DFT results

With PET-OMat-S (machine-learned potential), we obtain for rhombohedral RbLiTlSb in R3m, #160 a frequency of the lowest Γ-point optical mode (negative values denote imaginary frequencies) of 49.75 1/cm, a κl,avg (300 K) of 0.554 W/m-K, a κL perpendicular to c at 300 K of 0.694 W/m-K, a c-axis κ_lat at 300 K of 0.273 W/m-K and an average lattice thermal conductivity of the isotopically pure crystal at 300 K of 0.564 W/m-K. Calculations on monoclinic La2BiNiO6 in P21/c, #14 with r2SCAN+U yield a C11 of 212 GPa, a C12 of 122 GPa, a C13 of 102 GPa, a C22 of 205 GPa, a C23 of 108 GPa and a C33 of 197 GPa. With r2SCAN+SOC, we obtain for orthorhombic CsRbHBr3 in Cmcm, #63 an energy separation of the spin-split valence bands of 0.00 meV, an α (VB spin splitting) of 0.00 eV Å, an energy separation of the spin-split conduction bands of 0.00 meV and a conduction-band spin-splitting coefficient α of 0.00 eV Å. Calculations on tetragonal Ba2ZrTiN4 in P4mm, #99 with r2SCAN yield a static dielectric constant of 29.9. With r2SCAN+rVV10, we obtain for Sb-121 Mossbauer data on tetragonal TaMoSb in P4/nmm, #129 an isomeric shift of Sb referred to InSb of -1.27 mm/s, an e²qQ for Sb of 5.45 mm/s, an electric field gradient Vzz at Sb of -12.4 ×10²¹ V/m² and an antimony electric field gradient (EFG) asymmetry parameter of 0.00. With HSE06, we obtain for monoclinic C8H7NO3S in P21/m, #11 a computed E_gap of 4.58 eV. Calculations on MnAg7 in I4/mmm with MS-PBEl yield a total magnetic moment per atom of 0.00 μB/atom. With r2SCAN+SOC, we obtain for free holes in orthorhombic K2NiAs2 in Cmcm, #63 (remark: The undoped crystal's own electrons and holes change the coefficient by 10 μV/K or more up to 10¹⁸ per cm³ at 300 K, up to 10²⁰ at 600 K and up to 10²⁰ at 900 K, and the second set's often at heavier doping and lower temperature too. Those values, of which some even have their sign reversed, hang on the gap, and on giving electrons and holes the same relaxation time. r2SCAN usually makes a gap too narrow. HSE06 gives these bands a gap of 1.41 eV) a thermoelectric power at 900 K and a carrier density of 1e+18 cm⁻³ of -152 μV/K, a thermoelectric power at 900 K and a carrier density of 1e+19 cm⁻³ of -137 μV/K, a thermoelectric power at 900 K and a carrier density of 1e+20 cm⁻³ of 30 μV/K and a thermoelectric power at 900 K and a carrier density of 1e+21 cm⁻³ of 120 μV/K. With PBEsol, we obtain for orthorhombic LaYScGaC in Pmmm, #47 ((001) biaxial strain, ε∥ = +1.6%, ε⊥ = 0) a D(E) averaged from about 0.4 eV below to about 0.4 eV above EF of 0.581 states/eV per atom, a strain energy per atom of 5.589 meV/atom and a mean biaxial stress (tension positive) of 2.733 GPa. With r2SCAN, we obtain for cubic Lu2FeS4 in Fd-3m, #227 a Curie–Weiss temperature of -59 K. With HSE06, we obtain for trigonal Ca2Li3 in P-3m1, #164 (remark: without LO-TO splitting) an ω_max(Γ) of 383 1/cm. Calculations on a (11-20) slab of rhombohedral Fe2Co2Al in R-3m, #166 with r2SCAN yield a surface energy of 2.51 J m-2. With HSE06, we obtain for monoclinic Na2TlNiO4 in P2/m, #10 a computed minimum direct energy gap of 1.44 eV. Calculations on cubic Ni8IrS8 in Fm-3m, #225 with r2SCAN yield a Ni 3d electron count per atom (filled states) of 8.8, an occupied Ni 3d band centre relative to EF of -2.51 eV, an Ir 5d electron count per atom (filled states) of 7.6, an occupied Ir 5d band centre relative to EF of -3.90 eV, a S 3p electron count per atom (filled states) of 4.6 and an occupied S 3p band centre relative to EF of -5.46 eV. With r2SCAN, we obtain for tetragonal Pd7In in I4/mmm, #139 a mean atoms-in-molecules (AIM) charge on Pd of -0.13 e and a mean atoms-in-molecules (AIM) charge on In of 0.89 e. Calculations on tetragonal Ag4O3 in I41/amd, #141 with r2SCAN yield a formation energy of -0.13 eV/atom.